| crystal | symmetry | theory | result |
|---|---|---|---|
| MgSc3Ag2 | P4/mmm | DFT-r2SCAN | unit cell volume (6 atoms) 126.3 Å³ |
| Mg4PtCuGe2 | P-6m2, no. 187 | r2SCAN+SOC | unit cell volume 140.1 Å³; number of atoms in the cell 8 |
| rock-salt zirconium nitride | - | DFT-PBE | unit cell volume (8 atoms) 97.92 Å³ |
| In4Se5 | Cmcm, no. 63 | r2SCAN+rVV10 | unit cell volume (36 atoms) 1052 Å³ |
| AgIr7 | P4/mmm | optPBE-vdW | unit cell volume (Z = 1) 121.0 Å³ |
| In2PAs | I-42d | DFT-PBEsol | unit cell volume (16 atoms) 426.7 Å³ |
| Rh2CuAl4 | P4/mmm, no. 123 | DFT-PBEsol | unit cell volume 101.6 Å³; number of atoms in the cell 7 |
| NaTiTaO5 | C2/c | r2SCAN+U | unit cell volume (32 atoms) 431.7 Å³ |
| K5RbAu4BrCl | Imm2, no. 44 | mBEEF | unit cell volume 785.7 Å³; number of formula units Z 2 |
| VPtSe3Te | Pm, no. 6 | r2SCAN+D3(BJ) | unit cell volume (Z = 1) 133.2 Å³; volume per atom 22.20 Å³ |
| ReOs | Pmma, no. 51 | DFT-r2SCAN | unit cell volume (Z = 2) 57.28 Å³; volume per atom 14.32 Å³ |
| YZn2Al | Cmcm | DFT-r2SCAN | unit cell volume (16 atoms) 295.8 Å³ |